First-principles data

r2SCAN+rVV10 gives P63/mmc Ti2AlN(0001) on P-3m1 CaMg2N2(0001) a minimum interfacial distance of 2.07 Å and an interface dipole (ID) of 3.74 eV.

r2SCAN+rVV10 gives a P4/mmm MnPt(001)/F-43m CdS(110) junction a minimum interfacial distance of 2.41 Å and an interface dipole (ID) of -0.06 eV.

r2SCAN+rVV10 gives a Pmn21 WTe2(001)/I-42d ZnSnP2(110) junction a minimum interfacial distance of 3.44 Å and an interface dipole (ID) of -0.18 eV.

r2SCAN+rVV10 predicts that a P21/m Ir4Si5(100)/R-3m RbSmO2(0001) junction has a minimum interfacial distance of 3.44 Å and an interface dipole (ID) of 3.05 eV.

r2SCAN+rVV10 predicts that a Fm-3m Pt(100)/P43212 ZnP2(001) junction has a minimum interfacial distance of 2.20 Å and an interface dipole (ID) of 1.59 eV.

r2SCAN+rVV10 gives P-62m TaN(11-20) on Fm-3m TiC(100) a minimum interfacial distance of 1.42 Å.

r2SCAN+rVV10 gives an I41md NbAs(001)/Pnma NiSi(011) junction, lattice match 3 a minimum interfacial distance of 2.37 Å.

r2SCAN+rVV10 predicts that Fm-3m ThGe(100) on I41md TaP(001) has a minimum interfacial distance of 2.61 Å and a contact potential difference Φ(ThGe) − Φ(TaP) of -0.758 eV.

r2SCAN+rVV10 predicts that a Fm-3m LaSe(100)/I4/mmm Ba2HfS4(001) junction has a minimum interfacial distance of 2.89 Å and an interface dipole (ID) of -0.36 eV.

r2SCAN+rVV10 gives a P63/mmc Ti2GaC(0001)/Fdd2 Ba3P4(010) junction a minimum interfacial distance of 2.35 Å and an interface dipole (ID) of 2.00 eV.

r2SCAN+rVV10 predicts that a Fd-3m ZrMo2(110)/F-43m CdSe(110) junction has a minimum interfacial distance of 2.61 Å and an interface dipole (ID) of -0.465 eV.

r2SCAN+rVV10 gives a Cmcm Zr3AlN(001)/P4mm PbTiO3(100) junction a minimum interfacial distance of 2.06 Å and an interface dipole (ID) of -0.07 eV.